First-principles data

Cu2ZnSiTe2Se2 in #5 by r²SCAN => total spin moment per formula unit 0.00 μB
Zr6CuSn in #225 by GGA-PBEsol => total magnetic moment per formula unit 0.00 μB
FrRbHfF6 in #186 by r²SCAN => net magnetic moment 0.00 μB/formula unit
SmScIr4 in F-43m by GGA-PBEsol (remark: another spin order may be lower) => magnetic moment 5.16 μB per formula unit
Fe8Co2Si in #12 by r²SCAN => magnetic moment per formula unit 23.99 μB
Mo4Ir5Ge in Pmma by r²SCAN => magnetic moment 0.00 μB/formula unit
Ti3Pt5 in #72 by r²SCAN => net magnetic moment per formula unit 0.00 μB
Ti2V4O9 in P-3c1 by r²SCAN+U => magnetic moment per formula unit 0.00 μB
Cs2Hg5Cd in #38 by r²SCAN+rVV10 => net magnetic moment 0.00 μB per formula unit
NaRuOBr4 in C2/m by r²SCAN+rVV10 (remark: the magnetic order is undecided) => magnetic moment 0.00 μB/formula unit
MnFe2Si in Fm-3m by GGA-PBEsol (remark: other calculations of this phase find no net moment) => total magnetic moment per formula unit 3.00 μB
PdSb2(PO4)2(P2O7)2 in #148 by r²SCAN+rVV10 => total spin moment 0.00 μB/formula unit
AgMg2InSe4 in #31 by r²SCAN => net magnetic moment 0.00 μB per formula unit
PuNbO4 in #15 by HSE => total spin moment per formula unit 0.00 μB
ZnAl4As4Se in #160 by r²SCAN => magnetic moment 0.00 μB/formula unit
Zr2TiVN4 in #139 by mBEEF (remark: not the ground state; doubtful) => magnetic moment per formula unit 1.55 μB
KIO2F2 in #29 by PBE0 => total magnetic moment 0.00 μB/formula unit
InSi18As6 in #162 by r²SCAN => net magnetic moment per formula unit 0.00 μB
Pr3OsO7 in Cmcm by HSE (remark: 4f moments left out) => total magnetic moment 0.00 μB/formula unit
KCoO2 in #129 by r²SCAN+U+rVV10 => magnetic moment 0.00 μB/formula unit
pyrite-type NiAs2 by GGA-PBE => net moment 0.00 μB/formula unit
CaRuInGe2 in #62 by r²SCAN => net magnetic moment 0.00 μB per formula unit
ErMg2 in #194 by r²SCAN (remark: 4f moments left out) => total magnetic moment 0.00 μB/formula unit
Sr2CeYCu2RuO10 in #107 by r²SCAN+U => magnetic moment per formula unit 0.00 μB